First-principles data

formula; symmetry; functional; unit cell volume [Å³]; number of atoms in the cell; volume per atom [Å³]
tetragonal lithium aluminum telluride (LiAlTe2); I-42d, #122; AM05; 481.4; 16; 30.09